Computed values

With DFT-r2SCAN, we obtain for Rh₄PdPt₄ [I4/mmm, #139] a bulk modulus of 232 GPa.
Calculations on Rb₂HPO₄·2H₂O [P2₁/c, #14] with DFT-r2SCAN yield a bulk modulus of 29 GPa.
With DFT-r2SCAN, we obtain for hole self-trapping in cubic aluminum monophosphide (remark: no self-trapped carrier was found) a trapping energy of 0.00 eV.
Calculations on LaRuPtGa₂ [P4/nmm, #129] with DFT-r2SCAN yield an interband ε2 (3 eV) of 11 and an interband ε2 (5 eV) of 7.5.
Calculations on Co₃Ga₂Ge [Cmmm, #65] with DFT-r2SCAN yield a magnetic moment of 0.3 μB per atom.
With r2SCAN+D3(BJ)+SOC, we obtain for Sn3TaC [Pm-3m] a volume of 19 Å³ per atom.
Calculations on EuNi₂P₂ [I4/mmm, #139] with DFT-HSE06 yield a computed band gap of 0.0 eV. Measurements on it find a band gap of 0 eV (ThCr2Si2 type, a metal, no gap).
With DFT-r2SCAN, we obtain for Mg₂Au₃Zn [P4/mmm, #123] a permittivity at 633 nm (ε1) of -31 and a permittivity at 633 nm (ε2) of 22.
With DFT-r2SCAN, we obtain for a neutral Ru-on-Co antisite (14-fold site) in Ru₂Co₃Al₅ [P4/mmm, #123] (40-atom cell, μi = μi(pure element)) a formation energy of -0.5 eV.
With DFT-HSE06, we obtain for an O vacancy in anti-CdCl2-type dicesium oxide [R-3m, #166] (remark: further charges may be stable) a transition level above valence band (+2/+1) of 1.24 eV and a transition level below conduction band (+2/+1) of 1.02 eV.
With r2SCAN+rVV10, we obtain for Au (110) (Fm-3m) on top of YSi₂ (10-10) (P6/mmm), lattice match 4 a work of separation of 2.72 J/m², a shortest distance across of 2.43 Å and a contact potential of 0.462 eV.
Calculations on Ti₆Nb₅Pd [Immm, #71] with DFT-r2SCAN yield a field gradient Vzz (Pd) of -0.42 ×10²¹ V/m², a field gradient's asymmetry (Pd) of 0.50, a quadrupole coupling size (Pd) of 6.65 MHz and a highest NQR line (Pd) of 1.91 MHz.